Calculations on BeZnTe₂ (P4̄m2, no. 115) with DFT (PBEsol) (remark: without LO-TO splitting) yield a highest optical phonon frequency at Γ of 470 cm^-1.
With DFT (PBEsol), we obtain for Cd₃Zn₂Se₂Te₃ (R3m, no. 160) (biaxially strained by -0.75% in the (0001) plane) a strain energy of 0.910 meV atom⁻¹ and an average of the two in-plane principal stresses (tension taken as positive) of -0.671 GPa.
With r2SCAN+rVV10 with HSE06 band edges, we obtain for the tetragonal AgAlS₂(101)/fluorite CaF₂(111) interface a barrier height for holes going from the film to the substrate of 4.44 eV and a barrier height for electrons going from the substrate to the film of -1.86 eV.
With r2SCAN meta-GGA, we obtain for Ti₁₀BBi₆ (P3̄1m, no. 162) a number of 3d electrons per titanium atom in filled states of 3.0, an occupied Ti 3d band center relative to the Fermi level of -1.63 eV, a number of 2p electrons per boron atom in filled states of 2.7, an occupied B 2p band center relative to the Fermi level of -2.62 eV, a number of 6s electrons per bismuth atom in filled states of 1.6 and an occupied Bi 6s band center relative to the Fermi level of -12.10 eV.
With r2SCAN meta-GGA, we obtain for Ca₃NbAs₃O (Pnma, no. 62) a VB1–VB2 splitting of 0.00 eV.
With HSE06 with spin–orbit coupling, we obtain for conduction-band electrons in Th₂N₂Te (I4/mmm, no. 139) a highest power factor normalised by the relaxation time at 300 K of 17 ×10¹⁰ W/(m K² s), a highest power factor normalised by the relaxation time at 600 K of 37 ×10¹⁰ W/(m K² s) and a highest power factor normalised by the relaxation time at 900 K of 57 ×10¹⁰ W/(m K² s).
Calculations on Nb₂W₆Mo₃ (C2/m, no. 12) with r2SCAN meta-GGA (remark: metallic, and in good metals electrons carry most of the heat) yield a ratio of bulk modulus to shear modulus of 2.20, a longitudinal wave speed c_L of 5.50 km/s, a shear wave velocity of 2.92 km/s, an average speed of sound of 3.27 km/s, a T_D of 385 K and a minimum phonon thermal conductivity of 0.99 W/m-K.
Calculations on the Br(Se) defect in 3R-InSe (Wyckoff position 3a at (0, 0, 0.28), chemical potentials most favourable to the defect) with r2SCAN+rVV10 with HSE06 band edges yield a formation energy ΔE_f with the Fermi level at the center of the bandgap of 0.60 eV.
Calculations on TaW3 (Immm) (+2% biaxial strain in the (001) plane, other dimensions held) with HSE06 hybrid DFT yield a lowest Γ-point phonon frequency excluding acoustic modes (imaginary reported as negative) of 150.7 cm^-1.
Calculations on a nanosheet of CuC₄N₂H₄Cl₂ (C2/m, no. 12) (number of layers: 1) with HSE06+D3 yield a surface ionization energy of 6.9 eV.
With r2SCAN meta-GGA, we obtain for Sr2Ca8Mg (P4/mmm) an average Bader volume per Sr atom of 31.9 Å³, an average Bader volume per Ca atom of 43.6 Å³ and an average Bader volume per Mg atom of 82.2 Å³.
With r2SCAN meta-GGA, we obtain for Rh₄Ir₂Pd (R3̄m, no. 166) a DOS at E_F with SOC of 1.25 per eV per atom.
Calculations on C15 YbAl₂ with r2SCAN meta-GGA yield a second-order elastic constant C11 of 149 GPa, a second-order elastic constant C12 of 32.4 GPa and a second-order elastic constant C44 of 54.5 GPa.
With r2SCAN+rVV10, we obtain for Al₂SnTe (I4̄2d, no. 122) a % change in a per 1% change in cell volume of 0.34 and a percentage lattice strain Δc/c at 1% volume dilatation of 0.33.
Calculations on Gd₂InGe₂ (P4/mbm, no. 127) with r2SCAN meta-GGA yield a modulus of rigidity (G) of 37.4 GPa, an elastic modulus (E) of 95.1 GPa, a transverse contraction ratio of 0.27, a density of 8.18 g/cc, a hydrostatic bulk modulus of 68.3 GPa and a universal elastic anisotropy (A_U) of 0.75.
Calculations on Co₃GaAl₃ (R3̄m, no. 166) with r2SCAN meta-GGA yield a magnetic moment of 0.0 μB per atom.